{"compound": "NiCoV4O12", "space_group": "P1", "method": "r²SCAN+U", "cell volume V [Å³]": 591.8, "number of formula units Z": 3, "volume per atom [Å³]": 10.96}
{"compound": "Ca4Se3", "space_group": "R-3m, #166", "method": "r²SCAN+D3(BJ)", "cell volume V (hexagonal axes) [Å³]": 599.1, "number of atoms in the cell": 21, "volume per atom [Å³]": 28.53}
{"compound": "AlInN2", "space_group": "P-4m2, #115", "method": "DFT (PBEsol)", "cell volume V (4 atoms) [Å³]": 51.08}
{"compound": "Ni4Pt4Cu", "space_group": "I4/mmm", "method": "DFT (r2SCAN)", "cell volume V [Å³]": 235.4, "number of atoms in the cell": 18}
{"compound": "ScPb2TaO6", "space_group": "P4/mcc, #124", "method": "DFT (PBEsol)", "cell volume V [Å³]": 264.5, "number of atoms in the cell": 20}
{"compound": "V3GaB4", "space_group": "P-6m2, #187", "method": "DFT (PBE)", "cell volume V [Å³]": 77.36, "number of atoms in the cell": 8}
{"compound": "ScSbGe2Se5", "space_group": "P3m1, #156", "method": "rVV10", "cell volume V [Å³]": 226.2, "number of formula units Z": 1}
{"compound": "corundum-type vanadium(III) oxide", "method": "RPBE", "cell volume V (hexagonal axes, 30 atoms) [Å³]": 305.4, "volume per atom [Å³]": 10.18}
{"compound": "Ba2HFI2", "space_group": "P-4m2, #115", "method": "DFT-LDA", "cell volume V [Å³]": 158.1, "number of formula units Z": 1}
{"compound": "LaYTa2O8", "space_group": "P2, #3", "method": "SevenNet-0+D3(BJ) (machine-learned potential)", "cell volume V [Å³]": 157.6, "number of formula units Z": 1}
{"compound": "AuIn2", "space_group": "Fm-3m", "method": "r²SCAN, at 300 K with vibrations", "cell volume V (12 atoms) [Å³]": 288.6}
{"compound": "Pd3Te2", "space_group": "Ia-3d, #230", "method": "DFT (r2SCAN)", "cell volume V (Z = 8) [Å³]": 885.2}
{"compound": "TiVO3", "space_group": "R3c, #161", "method": "DFT (r2SCAN)", "remark": "not the ground state", "cell volume V (hexagonal axes) [Å³]": 311.7, "number of atoms in the cell": 30, "volume per atom [Å³]": 10.39}
{"compound": "Y3Rh2ZnIn3", "space_group": "P-62m, #189", "method": "DFT (r2SCAN)", "cell volume V (Z = 1) [Å³]": 192.5}
{"compound": "Y6RuZn5", "space_group": "Cmmm, #65", "method": "DFT (r2SCAN)", "cell volume V [Å³]": 528.5, "number of atoms in the cell": 24}
{"compound": "Cu2Al2S2TeSe", "space_group": "P1, #1", "method": "PET-OMAD-S (machine-learned potential)", "cell volume V (8 atoms) [Å³]": 166.2, "volume per atom [Å³]": 20.78}
{"compound": "YBi(AsO4)2", "space_group": "I-4m2, #119", "method": "DFT (r2SCAN)", "cell volume V (24 atoms) [Å³]": 328.1}
{"compound": "K2Au2Zr2PN3", "space_group": "Fmm2, #42", "method": "PET-OMAD-S (machine-learned potential)", "cell volume V [Å³]": 953.0, "number of formula units Z": 4, "volume per atom [Å³]": 23.82}
{"compound": "VAl", "space_group": "P4/mmm, #123", "method": "DFT-LDA", "cell volume V (2 atoms) [Å³]": 27.08}
{"compound": "ErLa2O4Cl", "space_group": "P4/mmm, #123", "method": "SOGGA", "remark": "not the ground state", "cell volume V [Å³]": 139.1, "number of atoms in the cell": 8}
{"compound": "Mg2Cu", "space_group": "P-3m1, #164", "method": "vdW-DF2", "cell volume V (Z = 2) [Å³]": 117.7}
{"compound": "ScAuSi", "space_group": "F-43m, #216", "method": "DFT (PBEsol)", "cell volume V (12 atoms) [Å³]": 229.0, "volume per atom [Å³]": 19.08}
{"compound": "Y6AgIn5", "space_group": "Cmmm, #65", "method": "MACE-MPA-0 (machine-learned potential)", "cell volume V (24 atoms) [Å³]": 635.4}
{"compound": "Ba2FeNiF8", "space_group": "Cm", "method": "PET-OMat-S (machine-learned potential)", "cell volume V [Å³]": 378.0, "number of atoms in the cell": 24, "volume per atom [Å³]": 15.75}
{"compound": "AgCd2GaTe4", "space_group": "I-42m, #121", "method": "hybrid DFT (HSE06)", "cell volume V [Å³]": 529.6, "number of atoms in the cell": 16, "volume per atom [Å³]": 33.10}
{"compound": "HfCo6", "space_group": "P-6m2, #187", "method": "DFT (r2SCAN)", "cell volume V (Z = 1) [Å³]": 85.47}
{"compound": "CaFeNiSi2", "space_group": "I-4m2, #119", "method": "MACE-MPA-0 (machine-learned potential)", "cell volume V [Å³]": 154.2, "number of formula units Z": 2}
{"compound": "LaTh2O4N", "space_group": "Imm2, #44", "method": "DFT (r2SCAN)", "cell volume V (16 atoms) [Å³]": 272.5, "volume per atom [Å³]": 17.03}
{"compound": "Ti3Ni4Sb4", "space_group": "I-42m, #121", "method": "DFT (r2SCAN)", "cell volume V (Z = 2) [Å³]": 401.5}
{"compound": "BaMn4O12", "space_group": "Im-3m", "method": "DFT (r2SCAN)", "cell volume V [Å³]": 404.9, "number of formula units Z": 2}
{"compound": "Zn2CrFeO5", "space_group": "P63/mmc, #194", "method": "PBE+U", "cell volume V (Z = 2) [Å³]": 209.0, "volume per atom [Å³]": 11.61}
{"compound": "SrTeSe2", "space_group": "P4mm, #99", "method": "DFT (PBEsol)", "cell volume V [Å³]": 113.3, "number of formula units Z": 1}